{"formula": "Pd4Nb5P4", "sg": "No. 87", "xc": "r²SCAN", "superconducting Tc (mu* = 0.10) [K]": 1.1, "superconducting Tc (mu* = 0.16) [K]": 0.19}
{"formula": "yttrium platinum borocarbide (YPt2B2C)", "sg": "No. 139", "xc": "r²SCAN", "superconducting Tc (mu* = 0.10) [K]": 23, "superconducting Tc (mu* = 0.16) [K]": 16}
{"formula": "TaTiN", "sg": "No. 156", "xc": "r²SCAN", "superconducting Tc (mu* = 0.10) [K]": 0.00, "superconducting Tc (mu* = 0.16) [K]": 0.00}
{"formula": "Sr10Si10O", "sg": "No. 71", "xc": "r²SCAN", "superconducting Tc (mu* = 0.10) [K]": 10, "superconducting Tc (mu* = 0.16) [K]": 7.5}